Simulation summary

* RbKHgBr4 (P21/m): r2SCAN+rVV10 unit cell volume (14 atoms) 493.8 Å³
* KCuTe (P6$_{3}$/mmc): r²SCAN unit-cell volume (12 atoms) 344.5 Å³
* BiBr (bismuth monobromide) (C2/m): PET-OMAD-S+D3(BJ) (machine-learned potential) conventional cell volume (Z = 8) 500.6 Å³
* orthorhombic zinc silicon nitride (Pna2$_{1}$): CHGNet 0.3.0 (machine-learned potential) conventional cell volume 169.0 Å³, number of formula units Z 4
* MoReS$_{2}$Se$_{2}$ (P3m1): PBE+D3(BJ) unit cell volume 108.4 Å³, number of formula units Z 1
* Sr$_{3}$ZnGa$_{3}$Si$_{2}$ (P$\bar{6}$2m): MACE-MPA-0 (machine-learned potential) volume of the conventional unit cell 208.6 Å³, number of formula units Z 1
* Zr5CSb3 (P63/mcm): r²SCAN cell volume V 359.3 Å³, number of formula units Z 2
* Cs2LiSb (Cmcm): HSE cell volume (16 atoms) 704.0 Å³